Calculated properties

compound	symmetry	method	result
Cd3ZnS2Se2	No. 160	HSE06	cell volume V (hexagonal axes, 24 atoms) 617.6 Å³
BiTi3O6	No. 2	r2SCAN	volume of the conventional unit cell 608.0 Å³; number of atoms in the cell 40
Nd3UO6Cl3	No. 176	r2SCAN+rVV10	cell volume 419.4 Å³; number of atoms in the cell 26
Mg2PbSnSe4	No. 25	MACE-MPA-0 (machine-learned potential)	unit cell volume (Z = 1) 201.7 Å³
CsKZnSn	Ama2	r2SCAN	volume of the unit cell 643.9 Å³; number of atoms in the cell 16
Na3SbS3	R3m	r2SCAN+rVV10	unit cell volume (hexagonal axes, 21 atoms) 543.1 Å³
ZrAuIn	P63mc	r2SCAN-L	unit cell volume (6 atoms) 127.9 Å³
Ti2Pt2AlP	No. 160	PBE	unit cell volume (hexagonal axes, 18 atoms) 313.7 Å³